According to hybrid DFT (HSE06), CdSnF6 (No. 148) has a calculated band gap of 6.25 eV.
According to DFT (r2SCAN), a neutral Al vacancy in FeAlN2 (I-42d) has a net magnetic moment of the vacancy supercell relative to the pristine supercell of 3 Bohr magnetons.
According to r²SCAN+U, RbNp2Cl8 (No. 2) has a bare plasma frequency ω_pl of 0.38 eV, an rms Fermi velocity ⟨v_F²⟩^(1/2) of 0.62 ×10⁵ m/s, a ρλ of 226 ×10⁻¹⁶ Ω m², a minimum unscreened plasma frequency of 0.15 eV, a Drude plasma energy (maximum over directions) of 0.62 eV and a ρ × λ (best axis) of 89.4 ×10⁻¹⁶ Ω m².
According to DFT (r2SCAN), Hf2ReZn (No. 225) has a heat of formation of -0.34 eV per atom.
At the DFT (r2SCAN) level, SrCu2(TeO3)2Cl2 (No. 4) shows a root mean square displacement (RMSD) of Te along the crystallographic a axis at 298 K of 0.087 angstrom, an rms vibrational amplitude of Te in the b direction at 298 K of 0.089 angstrom, an rms thermal displacement of Te atoms parallel to c at 298 K of 0.087 angstrom, a root mean square displacement (RMSD) of Cl along the crystallographic a axis at 298 K of 0.136 angstrom, an rms vibrational amplitude of Cl in the b direction at 298 K of 0.122 angstrom and an rms thermal displacement of Cl atoms parallel to c at 298 K of 0.130 angstrom.
At the r²SCAN+rVV10 level, CsLiCl2 (C2/c) shows a root mean square displacement (RMSD) of Cl along the crystallographic a axis at 298 K of 0.170 angstrom, an rms vibrational amplitude of Cl in the b direction at 298 K of 0.185 angstrom and an rms thermal displacement of Cl atoms parallel to c at 298 K of 0.154 angstrom.
At the r²SCAN+rVV10 level, K2MgU2Te6 (No. 12) shows a magnitude of the U spin magnetic moment with spin-orbit coupling of 2.06 Bohr magnetons and a net μ_spin (SOC) of 3.83 μB per formula unit.
At the DFT (r2SCAN) level, the Mössbauer signal from 119Sn nuclei in Bi2SnO5 (No. 62) shows a Sn isomer shift relative to CaSnO3 or SnO2 of 0.13 mm/s, a QS(Sn) of -0.58 mm/s, an EFG tensor eigenvalue V_zz for Sn of 6.82 ×10²¹ V/m² and a Sn quadrupolar asymmetry parameter η_Q of 0.42.